Calculated properties

PET-OMat-S (machine-learned potential) predicts that Hf3Fe4Al in R-3m has a lowest optical-branch frequency at the BZ center (negative for an imaginary mode) of 111.0 1/cm.